crystal; space group; theory; result
KAlO2; Fd-3m, No. 227; r²SCAN; "mean Bader charge on potassium atoms 0.87 e; mean Bader charge on aluminum atoms 2.57 e; mean Bader charge on oxygen atoms -1.72 e"
YCmSe3; Cmcm, No. 63; r2SCAN+rVV10 shifted to the HSE06 gap; "na(589 nm) 3.51; nb(589 nm) 3.13; index of refraction for c-polarized light (589 nm) 3.08"